When InF₂ (C2/c) is calculated with r2SCAN, the vibrational entropy S_vib at T = 50 K is 14.4 J/(mol K), the vibrational entropy S_vib at T = 100 K is 37.2 J/(mol K), the vibrational entropy S_vib at T = 200 K is 72.9 J/(mol K), the vibrational entropy S_vib at T = 298 K is 98.1 J/(mol K), the vibrational entropy S_vib at T = 600 K is 147.3 J/(mol K) and the vibrational entropy S_vib at T = 1000 K is 184.8 J/(mol K). We ran r2SCAN on AlTi₄Ge₆Si (I4̄m2) and found that its energy above hull (E_hull) is 19 meV per atom, its E_coh is 4.65 eV/atom, its DOS at the Fermi level is 0.22 per eV per atom, its γ_bare is 6.4 mJ/(mol K²) and its mass per unit volume is 6.02 g/cc. When HfNbGe2 (P-6m2) (at 5 GPa) is calculated with PBEsol+DMFT, the linear specific heat coefficient γ is 5.220 mJ/(mol K²). We ran r2SCAN on CuPtYGe₂ (I4̄m2) and found that its energy above hull (E_hull) is 18 meV per atom, its E_coh is 5.02 eV/atom, its DOS at the Fermi level is 0.33 per eV per atom, its γ_bare is 3.90 mJ/(mol K²), its mass per unit volume is 9.33 g/cc and its formation energy per atom including spin-orbit coupling is -0.723 eV/atom.